DFT results

compound & symmetry & method & result \\
\hline
PtTl$_{2}$K$_{2}$O$_{6}$ & C2/m & r2SCAN & volume of the conventional unit cell 353.8 Å³; number of formula units Z 2; volume per atom 16.08 Å³ \\
TeO2 & Fdd2 & r2SCAN & volume of the conventional unit cell 383.3 Å³; number of formula units Z 8; volume per atom 15.97 Å³ \\
Hf$_{4}$C$_{3}$ & R$\bar{3}$m & r2SCAN & volume of the conventional unit cell (hexagonal axes) 298.6 Å³; number of atoms in the cell 21 \\
Hf$_{6}$CN$_{2}$ & P$\bar{3}$1m & r2SCAN & volume of the conventional unit cell 142.1 Å³; number of formula units Z 1 \\
Mg$_{3}$YSi$_{2}$ & P6/mmm & PET-MAD-S 1.6 (machine-learned potential) & volume of the conventional unit cell 124.3 Å³; number of formula units Z 1; volume per atom 20.71 Å³ \\
ZrHfGe$_{2}$N$_{4}$ & Pmm2 & MACE-MPA-0 (machine-learned potential) & volume of the conventional unit cell 102.8 Å³; number of formula units Z 1 \\
MgPb$_{4}$Te$_{2}$SSe$_{2}$ & I4mm & HSE06 & volume of the conventional unit cell 600.3 Å³; number of formula units Z 2 \\
AlAg$_{2}$ & Cmcm & OFR2 & volume of the conventional unit cell 193.0 Å³; number of atoms in the cell 12 \\
TiSc$_{3}$N$_{4}$ & Cmmm & MS1 & volume of the conventional unit cell (Z = 2) 175.6 Å³ \\
TaMgGe & P4/nmm & PBEsol & volume of the conventional unit cell (Z = 2) 109.9 Å³; volume per atom 18.32 Å³ \\
Al$_{4}$N$_{3}$Sb & P$\bar{4}$m2 & r2SCAN & volume of the conventional unit cell (8 atoms) 114.1 Å³ \\
CrAs & Pnma & PBEsol & volume of the conventional unit cell 116.1 Å³; number of formula units Z 4; volume per atom 14.51 Å³ \\
NbTe$_{4}$ & P4/mcc & PET-OMat-S (machine-learned potential) & volume of the conventional unit cell (Z = 2) 299.7 Å³ \\
Be$_{5}$Ir$_{4}$Fe$_{3}$V$_{4}$ & P$\bar{4}$3m & r2SCAN & volume of the conventional unit cell (16 atoms) 181.8 Å³; volume per atom 11.36 Å³ \\
Rb2HgSe & Fm-3m & PBEsol & volume of the conventional unit cell 538.8 Å³; number of atoms in the cell 16 \\
Al$_{3}$Ho$_{2}$Si$_{2}$ & C2/m & r2SCAN & volume of the conventional unit cell (14 atoms) 261.4 Å³; volume per atom 18.67 Å³ \\
Pb2Sn2S3Te & Amm2 & r2SCAN+rVV10+SOC & volume of the conventional unit cell 427.3 Å³; number of formula units Z 2; volume per atom 26.71 Å³ \\
Mg4HfSiO8 & P3m1 & PBEsol & volume of the conventional unit cell (14 atoms) 159.7 Å³; volume per atom 11.41 Å³ \\
SnZn$_{2}$SiN$_{4}$ & Pmn2$_{1}$ & HSE06 & volume of the conventional unit cell 187.7 Å³; number of formula units Z 2 \\
CuLa$_{3}$SiSe$_{7}$ & P6$_{3}$ & r2SCAN & volume of the conventional unit cell 616.9 Å³; number of formula units Z 2 \\
Nd2Tc2O7 & Fd-3m & r2SCAN & volume of the conventional unit cell (Z = 8) 1141 Å³ \\
Ta$_{2}$Sr$_{3}$O$_{8}$ & R$\bar{3}$m & r2SCAN & volume of the conventional unit cell (hexagonal axes) 617.0 Å³; number of atoms in the cell 39 \\
TiLa$_{2}$MgO$_{6}$ & R$\bar{3}$ & r2SCAN & volume of the conventional unit cell (hexagonal axes, Z = 3) 364.3 Å³ \\
α-quartz GeO$_{2}$ & - & PBEsol & volume of the conventional unit cell (Z = 3) 122.8 Å³; volume per atom 13.64 Å³ \\